Computed values

At the PBEsol level, CrRuP [#62] shows a unit cell volume of 152.5 Å³ and a number of formula units Z of 4. At the PBEsol level, Ba4Mg2PtAuSn4 [#44] shows a volume of the unit cell of 761.7 Å³ and a number of formula units Z of 2.